DFT results

r²SCAN run on Bi2TiCoO6 (Fm-3m) (remark: another spin order may be lower) finished: magnetic moment per formula unit = 3.12 μB
HSE run on RaAcCuSe3 (Cmcm) finished: magnetic moment per formula unit = 0.00 μB
WC run on Fe4CoNi2 (R-3m) finished: magnetic moment per formula unit = 13.82 μB
r²SCAN run on Ni2GeSi (Pmmn) finished: magnetic moment per formula unit = 0.00 μB
r2SCAN+rVV10 run on TcCl4F (P-1) finished: magnetic moment per formula unit = 0.00 μB
r²SCAN run on Ba3Er2O5Te (P4/mmm) (remark: 4f moments left out) finished: magnetic moment per formula unit = 0.00 μB
r2SCAN+rVV10 run on Li2Sr5Ca10Si4S18 (P3m1) finished: magnetic moment per formula unit = 0.00 μB
HSE run on calcium carbodiimide (R-3m) finished: magnetic moment per formula unit = 0.00 μB
WC run on tetragonal rutile vanadium(IV) oxide finished: magnetic moment per formula unit = 0.99 μB
r²SCAN run on MnN2 (C222) finished: magnetic moment per formula unit = 0.00 μB
r²SCAN run on TaCrPt14 (P4/mmm) finished: magnetic moment per formula unit = 0.00 μB
r²SCAN run on Y2MgGa2 (P4/mbm) finished: magnetic moment per formula unit = 0.00 μB